DFT results

| Formula | Symmetry | Theory | Result |
|---|---|---|---|
| rock salt ScSe | - | r²SCAN | logarithmic mean energy of the phonons that couple in r2SCAN 8.0 meV; London penetration depth without defects in r2SCAN 51 nm; coherence length without defects in r2SCAN 31 nm; spread of the superconducting gap over the Fermi surface in r2SCAN 62 %; depairing current density without defects 123 MA/cm² |
| Sn2Te3 | P-3m1 | r²SCAN | logarithmic mean energy of the phonons that couple in r2SCAN 6.9 meV; London penetration depth without defects in r2SCAN 70 nm; coherence length without defects in r2SCAN 216 nm; spread of the superconducting gap over the Fermi surface in r2SCAN 46 %; product of λ and the phonons' mean square energy in r2SCAN 54 meV² |
| HfTi2TaN4 | I4/mmm | r²SCAN | logarithmic mean energy of the phonons that couple in r2SCAN 16.2 meV; London penetration depth without defects 39 nm; coherence length without defects in r2SCAN 14 nm; spread of the superconducting gap over the Fermi surface in r2SCAN 37 %; product of λ and the phonons' mean square energy in r2SCAN 1217 meV² |